First-principles data

Compound; Functional; Linear dichroism in P K-edge XAS [Mb]; E_CBM − E_peak for the first P K-edge XANES peak (BSE) [eV]
enargite-type copper thiophosphate; BSE on r²SCAN; 0.11; 0.4